[r²SCAN, of the electrons alone, at long wavelengths] SrTiGeO5 (P21/c): refractive index n = 2.052, linear birefringence = 0.166